Calculations on lanthanum ruthenium germanide (LaRuGe3) (space group #107) with r2SCAN yield a constant-volume heat capacity at 50 K of 42.5 J/(mol K), a constant-volume heat capacity at 100 K of 85.0 J/(mol K), a constant-volume heat capacity at 200 K of 111.5 J/(mol K), a constant-volume heat capacity at 298 K of 118.5 J/(mol K), a constant-volume heat capacity at 600 K of 123.0 J/(mol K) and a constant-volume heat capacity at 1000 K of 124.0 J/(mol K).

With r2SCAN+rVV10, we obtain for intermetallic YFe (space group #194) a hull distance of 161 meV per atom, a cohesive energy of the solid of 4.48 eV per atom, a Fermi-level density of states of 0.79 per eV per atom, a bare Sommerfeld coefficient of 3.72 mJ/(mol K²) and a density of 5.24 g/cm³.

Calculations on cubic perovskite BaNbO3 (space group Pm-3m) (+2% biaxial strain in the (110) plane) with PBEsol+DMFT yield an electronic specific-heat coefficient γ of 4.760 mJ/(mol K²).

Calculations on nickel gallium arsenide (Ni5GaAs) (space group #123) with PBEsol+DMFT yield an electronic specific-heat coefficient γ of 3.528 mJ/(mol K²).